r²SCAN+rVV10 run on Ag3CdCl8 (C2/m) finished: magnetic moment = 0.00 Bohr magnetons per atom
r²SCAN+U and HSE06 run on La2ScTiO6 (P21/c) finished: optical dielectric constant = 4.64, vibrational part of the static dielectric constant = 21.6, optical index n = 2.15, optical birefringence = 0.020, normal-incidence reflectivity from ε_∞ = 0.134, electronic polarisability = 17.0 Å³ per formula unit
vdW-DF run on V4AlInC2 (P-6m2), 1/1 superlattice finished: electronic DOS in a window of about ±0.4 eV centered on the Fermi energy = 0.633 states/eV per atom
r²SCAN+rVV10 run on Rb3TlCe2Se6 (C2/m) finished: theoretical smallest valence-to-conduction band separation at the same k-point = 0.57 eV, theoretical band gap including spin-orbit coupling = 0.50 eV
r²SCAN run on ErPt2Si2 (P4/nmm) finished: DOS at E_F with SOC = 0.45 per eV per atom
r²SCAN run on Sr2NiAgN (P4/mmm) finished: real part of the dielectric constant at a wavelength of 633 nm = 0.53, ε″(633 nm) = 10
r²SCAN run on La2RuZnC (P4/mmm) (remark: metallic, and in good metals electrons carry most of the heat) finished: ratio of bulk modulus to shear modulus = 2.21, speed of sound (longitudinal) = 4.69 km s⁻¹, transverse elastic wave velocity v_t = 2.49 km s⁻¹, average sound velocity = 2.78 km s⁻¹, Debye temp. = 295 K, minimum phonon thermal conductivity = 0.68 W/m-K
r²SCAN run on YMgTiN3 (Pnma) finished: ρ = 4.16 g/cc, E_coh = 5.60 eV per atom